BaBiTaO6 (P-31c), evaluated at temperature T = 300 K | r²SCAN | volumetric heat capacity at constant volume 1.98 MJ/(m³ K) | third- to second-order force ratio F_3/F_2 in percent at classical thermal displacements 15
PbUCl6 (P-31c) | r2SCAN+U | mean atoms-in-molecules (AIM) charge on Pb 1.39 e | mean atoms-in-molecules (AIM) charge on U 2.45 e | mean atoms-in-molecules (AIM) charge on Cl -0.64 e
Sc3AsTe3 (P21/m) | HSE | volumetric mass density 5.22 g/cm^3 | energy above the convex hull of competing phases 54 meV atom⁻¹
Ti2TcIr(111) (Fm-3m) | r2SCAN+rVV10 | specific surface energy 3.52 J/m^2
Sr3PbSn2O9 (P-3m1) | r²SCAN | volume per atom 14.0 Å³/atom
Li4CoPtO6 (C2) | r2SCAN+U | magnetic transition temperature (MFA) 5.3 K | Curie-Weiss temperature θ_CW 5.3 K | spin wave (SW) bandwidth W_SW 5.1 meV | magnon stiffness 4.4 meV Å² | A_ex 0.02 pJ/m
KHgAlBr4 (Imma) | r2SCAN+rVV10 | abs(C_Q) for Al 3.70 MHz | highest Al NQR frequency 1.07 MHz
La2Pt3ZnGe4 (P-4m2) | r²SCAN | free-carrier plasma frequency 4.57 eV | root-mean-square Fermi velocity 6.46 ×10⁵ m/s | electrical resistivity times electron MFP 16.3 ×10⁻¹⁶ Ω m² | lowest Drude plasma frequency 2.90 eV | maximum plasma energy ħω_p 5.21 eV | resistivity × MFP along the best axis 12.9 ×10⁻¹⁶ Ω m²